Computed values

Calculations on Hf4ZnC2Bi (space group No. 187) with r2SCAN yield a hafnium 5d density of states at the Fermi energy per eV per hafnium atom of 0.59, a zinc 3d density of states at the Fermi energy per eV per zinc atom of 0.018, a carbon 2p density of states at the Fermi energy per eV per carbon atom of 0.10, a bismuth 6s density of states at the Fermi energy per eV per bismuth atom of 0.048 and a bismuth 6p density of states at the Fermi energy per eV per bismuth atom of 0.46. Calculations on Ti2VAuN (space group P4/mmm) with r²SCAN+SOC yield a MCA constant of -0.78 MJ/m³ and a magnetic anisotropy ΔE of -0.33 meV per magnetic atom. Calculations on Te 3d in Te4O9 (space group No. 148) (reference: NiTe2, in space group 164) with r2SCAN yield a core-electron binding energy (CEBE) measured from the VB top of 574.86 eV, a XPS binding energy shift of 2.24 eV, an initial-state shift of 0.30 eV and a screening correction to the initial-state core-level shift of 1.94 eV. With r2SCAN, we obtain for Sr(PF6)F (space group No. 2) a mean Bader charge on strontium atoms of 1.77 e, a mean Bader charge on phosphorus atoms of 4.01 e and a mean Bader charge on fluorine atoms of -0.82 e. With HSE06, we obtain for CdAlSbSe (space group No. 31) a theoretical Eg of 1.43 eV. With MACE-MPA-0 (machine-learned potential), we obtain for Cd2SnCuO4 (space group No. 44) a volume of 16.3 Å3/atom. Calculations on MgNpO4 (space group No. 65) with r²SCAN+U yield a volume of 12.3 Å3/atom. Calculations on valence-band holes in K2NiF4-type Ba2ZrO4 with r²SCAN+SOC yield a maximum PF/τ at room temperature of 24 ×10¹⁰ W/(m K² s), a maximum PF/τ at 600 K of 40 ×10¹⁰ W/(m K² s) and a maximum PF/τ at 900 K of 44 ×10¹⁰ W/(m K² s). Calculations on Y2Ru2Al (space group No. 64) with r2SCAN yield a volume of 20.0 Å3/atom. Calculations on amorphous Si58Y37Ti5 oxide with r2SCAN (remark: a learned potential made the glass) yield a formation energy of -3.249 eV atom⁻¹. With r2SCAN, we obtain for Sc3Zn4Ga4 (space group No. 71) an interband contribution to ε2 at 3 eV of 19 and an interband contribution to ε2 at 5 eV of 9.1. With r2SCAN, we obtain for BaPt4Si12 (space group No. 204) an ε′(633 nm) of -2.2 and an Im(ε) at 633 nm of 10. Calculations on ScCu5Al2 (space group No. 123) with r2SCAN yield a resistivity–mean free path product along the worst axis of 13.5 ×10⁻¹⁶ Ω m². Calculations on DyMoO4Br (space group P-1) with r2SCAN yield a C44 of 11.9 GPa, a C55 of 29.2 GPa, a C66 of 13.5 GPa, a C14 of -8.9 GPa, a C15 of 10.1 GPa and a C16 of 11.9 GPa. With HSE06+SOC, we obtain for valence-band holes in Ba2GaSbO (space group No. 11) a Seebeck coefficient α for a doping density of 1e+18/cm³ at room temperature of 510 μV K⁻¹, a Seebeck coefficient α for a doping density of 1e+19/cm³ at room temperature of 314 μV K⁻¹, a Seebeck coefficient α for a doping density of 1e+20/cm³ at room temperature of 133 μV K⁻¹ and a Seebeck coefficient α for a doping density of 1e+21/cm³ at room temperature of 24 μV K⁻¹. Calculations on FrCaH3 (space group No. 221) with r2SCAN yield a per-atom electron population of the occupied H(1s) states of 1.6 and an occupied H 1s band centre relative to the VBM of -0.69 eV. Calculations on Y4AuGe8 (space group Pmm2) with r2SCAN yield an interband contribution to ε2 at 3 eV of 14 and an interband contribution to ε2 at 5 eV of 9.7. With r²SCAN+rVV10, we obtain for CsNdHgSe3 (space group No. 63) a frequency of the highest phonon mode of 196 cm⁻¹, an ωLO,max at Γ of 196 cm⁻¹, a phonon band center of 102 cm⁻¹, a Debye characteristic temperature from the first moment of the phonon spectrum of 195 K, a largest gap in the phonon spectrum of 0 cm⁻¹ and a zero-point energy correction of 18.9 meV per atom. Calculations on SrEu3Mg4 (space group No. 123) with PBEsol yield a lowest Γ-point phonon frequency excluding acoustic modes (imaginary reported as negative) of 35.60 cm⁻¹. Calculations on CB electrons in Sc3OsC4 (space group No. 12) with HSE06+SOC yield a Seebeck coefficient α for a doping density of 1e+18/cm³ at room temperature of 12 μV K⁻¹, a Seebeck coefficient α for a doping density of 1e+19/cm³ at room temperature of 12 μV K⁻¹, a Seebeck coefficient α for a doping density of 1e+20/cm³ at room temperature of 12 μV K⁻¹ and a Seebeck coefficient α for a doping density of 1e+21/cm³ at room temperature of 13 μV K⁻¹. With r2SCAN, we obtain for YHf2Ga2 (space group No. 127) an ε′(633 nm) of -0.41 and an Im(ε) at 633 nm of 11. Calculations on the point defect V_Ge^{×} in La3Ni4Ge4 (space group No. 71) (Ge-rich chemical potentials, position 4j, (x, y, z) = (0.5, 0, 0.2)) with r2SCAN yield a formation energy without structural relaxation of 3.35 eV and a change in total magnetization of 0.0 Bohr magnetons. Calculations on the (101) surface of BaLa2ZnO5 (space group I4/mcm) with r2SCAN yield an E_surf of 1.04 J/m2. Calculations on Mn3Fe3Ga2 (space group No. 47) with r2SCAN yield a maximum local moment m_max of 3.41 Bohr magnetons, a spontaneous magnetization of 0.00 T, a magnitude of the spin polarization at the Fermi level of 0.00 % and a FM stabilisation energy against the most favourable competing order of -14 meV per magnetic atom. Calculations on La7In3O2 (space group I4/mmm) with r2SCAN yield a mass density of 6.55 g/cc, an E_compound − E_competing phases of 45 meV per atom, a cohesive energy per atom of 4.76 eV atom⁻¹ and a density of states at the Fermi level of 0.42 per eV per atom. Calculations on Hf5AlRh4 (space group No. 123) with PBEsol yield a formation energy of -0.72 eV atom⁻¹. With r²SCAN+rVV10, we obtain for BaAs2F8 (space group No. 12) a shortest As–F distance of 1.77 Å and a shortest Ba–F distance of 2.88 Å. Calculations on BaCa2MgAg4 (space group No. 166) with r2SCAN yield an unscreened Drude plasma energy of 3.90 eV, a minimum unscreened plasma energy over polarizations of 3.60 eV, an energy of the lowest plasmon mode of 7.63 eV, a plasmonic FOM (−Re ε/Im ε) at 633 nm of 0.82, a solar absorptance αs (opaque) of 28 % and a visible light transmission (VLT) through a 10 nm film of 37 %. Calculations on CaSc2Pt3 (space group P4/mmm) with MACE-MPA-0 (machine-learned potential) yield a lowest Γ-point phonon frequency excluding acoustic modes (imaginary reported as negative) of 51.69 cm⁻¹. With r²SCAN+rVV10, we obtain for HgSnS (space group No. 11) a C11 of 34.1 GPa, a C12 of 17.9 GPa, a C13 of 14.3 GPa, a C22 of 41.8 GPa, a C23 of 21.5 GPa and a C33 of 22.7 GPa. With r²SCAN+rVV10, we obtain for Ag4Te2SeS5 (space group Amm2) a theoretical SOC-corrected band gap of 0.00 eV. With r²SCAN+U, we obtain for TiO (space group No. 221) a theoretical Eg of 0.00 eV.